First-principles data

orthorhombic Al4GeO10Zr (Amm2); PBEsol; calculated bandgap energy: 3.87 eV
P2_1/c ZrO2(11-1) covered by P6_3mc CdSe(10-10); r2SCAN+rVV10 with HSE06 band edges; barrier height for holes going from CdSe to ZrO2: 2.32 eV; barrier height for electrons going from ZrO2 to CdSe: -1.42 eV
tetragonal Al4Au8La (I4/mmm); r2SCAN; Al 3p electron count per atom (filled states): 2.5; centroid of the occupied Al 3p PDOS (EF = 0): -4.27 eV
monoclinic C6Cs2KN6Rh (P2_1/c), conduction electrons; HSE06+SOC (remark: The electrons are so heavy that they may hop rather than move in bands, which the calculation assumes); S at carrier concentration 1e+18 cm⁻³ and T = 900 K: -795 μV K⁻¹; S at carrier concentration 1e+19 cm⁻³ and T = 900 K: -596 μV K⁻¹; S at carrier concentration 1e+20 cm⁻³ and T = 900 K: -398 μV K⁻¹; S at carrier concentration 1e+21 cm⁻³ and T = 900 K: -194 μV K⁻¹
glassy gallium-germanium-silicon-selenium (28 at.% Ga, 8 at.% Ge, 20 at.% Si and 44 at.% Se); r2SCAN+rVV10 (remark: a learned potential made the glass; this method failed its lab check; its conductivities tend to be low); AF thermal conductivity at 600 K: 0.249 W/m·K
TiCu2Zn3 (P63/mmc); r2SCAN; ε2^inter(3 eV): 17; ε2^inter(5 eV): 8.6
tetragonal CsI4RbSn (I4mm); r2SCAN+rVV10; volume per atom: 49.7 Å³ per atom
orthorhombic AlN6Sc5 (Cmmm); r2SCAN (remark: doubtful); lowest q = 0 optical phonon frequency ν_opt (minus sign if imaginary): -116.7 1/cm
Y7RuI12 (R-3); HSE12s; largest local spin magnetic moment μ_spin: 0.140 μ_B
rhombohedral As2S3Sb2 (R-3m); rVV10 (remark: without LO-TO splitting); ω_max(Γ): 268 1/cm
orthorhombic OTi3 (Cmmm); r2SCAN; titanium 3d density of states at the Fermi energy per eV per titanium atom: 0.63; oxygen 2p density of states at the Fermi energy per eV per oxygen atom: 0.022
tetragonal FOY, Y vacancy, at the chemical potential limit most favorable to the defect; r2SCAN with HSE06 band edges; defect formation energy at the valence band maximum (q = +3): 1.61 eV; defect formation energy at the valence band maximum (q = +2): 2.36 eV; defect formation energy at the valence band maximum (q = 0): 5.23 eV; defect formation energy at the valence band maximum (q = -2): 8.72 eV; defect formation energy at the valence band maximum (q = -3): 11.02 eV
trigonal Se3TeWZr (P3m1), external pressure of 4 GPa; MS-B86bl; electronic density of states near the Fermi level (within about 0.2 eV): 0.471 states/eV per atom
La2AgP2O (C2/m), (20-1) surface, ending in La over P, from the bulk band edges; HSE06; surface EA: 3.57 eV
orthorhombic Au3Ca2Cu (Fmmm); r2SCAN; zz component of the Cu electric-field-gradient tensor in its principal axis system: 4.86 ×10²¹ V/m²; ηQ(Cu): 0.01; abs(CQ) for Cu: 25.8 MHz; Cu NQR frequency ν_NQR (highest line): 12.9 MHz
rhombohedral LaMn2Si (R3m); r2SCAN; Si 3p electron count per atom (filled states): 3.3; centroid of the occupied Si 3p PDOS (EF = 0): -3.06 eV